Calculations on InCu₂Ni (P4/mmm) with PET-OMat-S (machine-learned potential) yield a volume of the unit cell (4 atoms) of 55.00 Å³. Calculations on ScIn2AlN4 (R3m) with r2SCAN+D3(BJ)-ATM yield a volume of the unit cell (hexagonal axes, 24 atoms) of 267.3 Å³. With SevenNet-0 (machine-learned potential), we obtain for AlCa₂F₈ (C2/m) a volume of the unit cell (Z = 2) of 290.6 Å³. Calculations on La₂KRbTe₄ (C2/m) with MACE-MPA-0 (machine-learned potential) yield a volume of the unit cell of 656.4 Å³ and a number of formula units Z of 2. With PBE+D3(BJ), we obtain for BiSb3STe5 (R3m) a volume of the unit cell (hexagonal axes, Z = 3) of 912.3 Å³. Calculations on Ti₃AsO₂ (P3̄m1) with HSE06 yield a volume of the unit cell (Z = 1) of 70.38 Å³. Calculations on Sn₂GeSiO₈ (Pmmm) with r2SCAN yield a volume of the unit cell of 125.3 Å³ and a number of formula units Z of 1. With RPBE, we obtain for HfO2 (P42/nmc) a volume of the unit cell (6 atoms) of 69.96 Å³. With optB88-vdW, we obtain for skutterudite iridium triarsenide a volume of the unit cell (Z = 8) of 635.8 Å³. With r2SCAN, we obtain for Zn₂Pd₃Ba (P6/mmm) a volume of the unit cell of 113.8 Å³, a number of atoms in the cell of 6 and a volume per atom of 18.96 Å³. With r2SCAN+rVV10, we obtain for K2Np2HfSe6 (C2/m) a volume of the unit cell (Z = 2) of 676.5 Å³. With r2SCAN, we obtain for copper molybdate (P4/nbm) a volume of the unit cell of 126.3 Å³, a number of atoms in the cell of 12 and a volume per atom of 10.52 Å³.